Computed values

According to PBEsol, ZrRhCuSi2 (I-4m2) has a cell volume V (Z = 2) of 145.0 Å³.
At the PET-OMAD-S (machine-learned potential) level, AlBAs2 (P-4m2) shows a cell volume of 72.18 Å³ and a number of formula units Z of 1.
At the PBEsol level, orthorhombic RuNi$_{3}$Si$_{8}$ (Cmmm) shows a volume of the unit cell (24 atoms) of 322.8 Å³.
At the PBE+D3(BJ) level, NbS2Cl2 (C2/m) shows a conventional cell volume of 421.4 Å³ and a number of atoms in the cell of 20.